First-principles data

- Sr2La4Pd3Pt3 (space group I4/mmm): PET-MAD-S 1.6 (machine-learned potential) cell volume (Z = 2) 587.0 Å³, volume per atom 24.46 Å³